First-principles data

Na3AlO2 (space group P-3m1) was studied in DFT-r2SCAN, where its unit cell volume (6 atoms) equals 89.04 Å³. CsNi3In4 (space group R-3m, #166) was studied in r2SCAN+rVV10, where its unit cell volume (hexagonal axes, 48 atoms) equals 1106 Å³.